Calculated properties

Calculations on Mg2InB2 (magnesium indium boride) (#194) with r²SCAN yield a net spin moment of 0.0 μB/atom. With r²SCAN, we obtain for Mn2In intermetallic (#63) (remark: not the ground state; doubtful: it relaxed to a cell whose proportions differ from the given one's by over 8%) a net spin moment of 2.5 μB/atom. Calculations on Ca3CeNp2N6 (calcium cerium neptunium nitride) (#12) with r²SCAN yield a net spin moment of 0.0 μB/atom. Calculations on ThCoSi (thorium cobalt silicide) (#194) with r²SCAN yield a net spin moment of 0.2 μB/atom.